Calculations on glassy TaMoNi (atomic ratio Ta:Mo:Ni = 76:19:5) with DFT (r2SCAN) (remark: a learned potential made the glass; some cells are partly ordered) yield a Kubo–Greenwood electrical resistivity at 300 K of 144 uOhm cm.
Calculations on glassy WLa (atomic ratio W:La = 76:24) with DFT (r2SCAN) (remark: a learned potential made the glass; the alloy has partly unmixed) yield a Kubo–Greenwood electrical resistivity at 300 K of 155 uOhm cm.